Computed values

monoclinic ordered Ge0.875Sn0.125 (space group Cm, #8)
functional: r2SCAN
unit-cell volume (16 atoms): 388.7 Å³

trigonal ZrTi2Se6 (space group P-3m1, #164)
functional: rVV10
unit-cell volume: 212.3 Å³
number of formula units Z: 1

tetragonal Na2TlSbSe4 (space group I-42m, #121)
functional: LDA
unit-cell volume: 445.0 Å³
number of atoms in the cell: 16

tetragonal ZrIn3 (space group I4/mmm, #139)
functional: r2SCAN
unit-cell volume: 179.0 Å³
number of atoms in the cell: 8
volume per atom: 22.37 Å³